Calculated properties

In (Fm-3m) by SevenNet-0 (machine-learned potential) → unit cell volume 110.6 Å³, number of atoms in the cell 4, volume per atom 27.66 Å³
CsHfTe2 (R-3m) by r2SCAN+rVV10 → unit cell volume (hexagonal axes) 402.2 Å³, number of formula units Z 3, volume per atom 33.52 Å³
AlOs2Ta (Fm-3m) by r²SCAN → unit cell volume 237.0 Å³, number of atoms in the cell 16, volume per atom 14.81 Å³
CdNaRbTe2 (Cmc21) by r2SCAN+rVV10 → unit cell volume 684.0 Å³, number of formula units Z 4, volume per atom 34.20 Å³
BrSe2Tl5 (I4/mcm) by r2SCAN+rVV10 → unit cell volume (32 atoms) 960.6 Å³
Cd3HgS4 (Cm) by r²SCAN → unit cell volume 410.3 Å³, number of formula units Z 2, volume per atom 25.65 Å³
Cr3CoB3 (Cmcm) by r²SCAN → unit cell volume 242.8 Å³, number of atoms in the cell 28
Li2N2Ti (P-3m1) by HSE → unit cell volume 43.20 Å³, number of formula units Z 1, volume per atom 8.641 Å³